| Crystal | Space group | Method | Result |
|---|---|---|---|
| Ga3InP2As2 | P-4m2, tetragonal | r²SCAN | cell volume V (8 atoms) 182.1 Å³ |
| NiAsP4 | Pna21, orthorhombic | GGA-PBE | cell volume V (24 atoms) 410.4 Å³ |
| MgScHf | I4mm | LDA+SOC | cell volume V (Z = 2) 127.9 Å³ |
| Li3Cu5Ge4O12 | P2/m | r²SCAN | cell volume V 249.4 Å³; number of atoms in the cell 24; volume per atom 10.39 Å³ |
| PdNb4 | C2/m, monoclinic | r²SCAN | cell volume V (10 atoms) 172.7 Å³; volume per atom 17.27 Å³ |
| Pd2La | Fd-3m, cubic | HSE | cell volume V 482.2 Å³; number of atoms in the cell 24 |
| MgCaGe2P4 | I-4, tetragonal | PET-MAD-S 1.6+D3(BJ) (machine-learned potential) | cell volume V 359.8 Å³; number of atoms in the cell 16; volume per atom 22.49 Å³ |
| CuPt-ordered GaInSb2 | R3m, rhombohedral | GGA-PBEsol | cell volume V (hexagonal axes) 378.9 Å³; number of formula units Z 3 |
| SnAu2Ag | Pmm2, orthorhombic | GGA-PBEsol | cell volume V (8 atoms) 147.6 Å³; volume per atom 18.45 Å³ |
| ZnMg3Te4 | I-42m, tetragonal | r²SCAN | cell volume V (16 atoms) 519.2 Å³ |
| In8Mg | I4/mmm, tetragonal | PBEsol+D3(BJ) | cell volume V (18 atoms) 426.4 Å³; volume per atom 23.69 Å³ |
| Be3Ru | Pm-3m, cubic | GGA-PBE | cell volume V 38.16 Å³; number of formula units Z 1 |
| RhNiSr2O6 | Fm-3m, cubic | r2SCAN+U | cell volume V (40 atoms) 480.8 Å³ |
| Mo3ZrS6Te2 | P3m1, trigonal | rev-vdW-DF2 | cell volume V 247.3 Å³; number of formula units Z 1 |
| Pd4InGaAl4 | C2/m | PET-OMat-S (machine-learned potential) | cell volume V 344.5 Å³; number of atoms in the cell 20; volume per atom 17.22 Å³ |
| HI | Pnma | PET-OMat-S+D3(BJ) (machine-learned potential) | cell volume V (Z = 4) 217.7 Å³ |
| Ga2InBaGe | Imm2, orthorhombic | HSEsol | cell volume V (10 atoms) 238.4 Å³ |
| InO3H3 | Cc, monoclinic | r²SCAN | cell volume V (Z = 4) 244.2 Å³ |
| MgCd2S3 | P-3m1 | PET-MAD-S 1.6+D3(BJ) (machine-learned potential) | cell volume V 114.2 Å³; number of formula units Z 1; volume per atom 19.03 Å³ |
| HgAg3Ti4 | I4/mmm, tetragonal | r²SCAN | cell volume V 274.7 Å³; number of formula units Z 2 |
| TaCrO4F3 | Cc, monoclinic | r²SCAN | cell volume V 540.7 Å³; number of atoms in the cell 36 |
| LuSbO4 | P21/c, monoclinic | r²SCAN | cell volume V (Z = 4) 291.4 Å³ |
| Zn2Cd3Se2Te3 | Imm2, orthorhombic | HSE | cell volume V 601.7 Å³; number of formula units Z 2 |
| NiGe4 | P-3m1, trigonal | r²SCAN | cell volume V 1457 Å³; number of atoms in the cell 75; volume per atom 19.42 Å³ |
| Mo3TaW2Nb4 | Amm2, orthorhombic | PET-OMat-S (machine-learned potential) | cell volume V 340.6 Å³; number of atoms in the cell 20 |
| TiSi2 | Fm-3m | AM05 | cell volume V 201.8 Å³; number of formula units Z 4 |
| Cs2SiSbP | P-1, triclinic | r2SCAN+rVV10 | cell volume V (Z = 2) 361.9 Å³ |
| TiVBr2Cl2 | P2/c | r2SCAN+rVV10 | cell volume V (Z = 2) 280.2 Å³ |
| Sc2BaSi2O8 | P-3c1, trigonal | GGA-PBE | cell volume V (26 atoms) 444.6 Å³ |
| InTlCl2 | P21, monoclinic | r2SCAN+rVV10 | cell volume V 238.7 Å³; number of formula units Z 2; volume per atom 29.84 Å³ |
| AgRuF6 | R-3, rhombohedral | PET-OMat-S (machine-learned potential) | cell volume V (hexagonal axes) 397.0 Å³; number of formula units Z 3; volume per atom 16.54 Å³ |
| W4Mo | P-1 | HSEsol+SOC | cell volume V (5 atoms) 77.58 Å³ |